DFT results

Calculations on the P(Ge)–V(Ge) complex in hexagonal GeO2 with PBE0 (remark: the host may rearrange around P_Ge–v_Ge(+1); P_Ge–v_Ge can rearrange into a lower defect; v_Ge can rearrange into a lower defect) yield an E_bind for (P(Ge)–V(Ge))^{•} formed from P(Ge)^{•} + V(Ge)^{×} (> 0 is attractive) of 1.27 eV.
With r2SCAN, we obtain for Mg5ZrAg6 (Immm, No. 71) an interband contribution to ε2 at 3 eV of 6.4 and an interband contribution to ε2 at 5 eV of 4.0.
Calculations on LiMn2O4 (C2/m, No. 12) with r2SCAN+U yield an average net Bader charge per Li atom of 0.90 e, an average net Bader charge per Mn atom of 1.91 e and an average net Bader charge per O atom of -1.18 e.
Calculations on Cd2Zn3Se5 (I-4m2, No. 119) (+1.2% biaxial strain in the (001) plane) with Stillinger-Weber (force field) yield a volume per atom of 25 Å3/atom.
With PBEsol+D3, we obtain for Si4C3Ge (Amm2, No. 38) a density of states within about 0.4 eV of the Fermi energy of 0.110 states/eV per atom.
With r2SCAN, we obtain for Zr2Ru5AlSi2 (P4/mbm, No. 127) a G-modulus of 109 GPa, an elastic modulus of 281 GPa, a ν of 0.28, a density of 8.55 g/cc, a B of 215 GPa and a universal anisotropy factor AU of 0.10.
With r2SCAN, we obtain for Mg2Zn3Te5 (I-4m2, No. 119) a density of 4.788 g/cc, a mean distance to the closest neighbouring atom of 2.688 Å, an a-axis length of 4.408 Å, a c of 31.50 Å and a mean distance between the tellurium site and the 4 closest atoms of 2.710 Å.
With HSE06, we obtain for the P(C) defect in La5Pb3C (P63/mcm, No. 193) (1 in 4) an energy of substitution of -3.5 eV.
With SCAN, we obtain for TiCuAl (Immm, No. 71) (remark: doubtful: it includes the strain energy of another functional's geometry) a formation energy from the elements of -0.4 eV atom⁻¹.
Calculations on Sn6Si3Ge (R3m, No. 160) (+0.5% uniaxial strain along [11-20]) with r2SCANh yield an E_strained − E_unstrained of 0.269 meV/atom and a longitudinal stress in uniaxial tension (+) or compression (−) of 0.597 GPa.
Calculations on La3BiCu2O8 (P4mm) with r2SCAN+U yield an E above hull of 40 meV/atom, a density of 7.34 g/cc and a formation energy with SOC of -2.454 eV atom⁻¹.
Calculations on Pd2PtCu2Au2 (C2/m, No. 12) with r2SCAN yield a 400–700 nm absorption cross section per volume of a sphere in water in the small-particle limit of 18 μm²/μm³ and a 700–1350 nm absorption cross section per volume of a sphere in water in the small-particle limit of 3.6 μm²/μm³.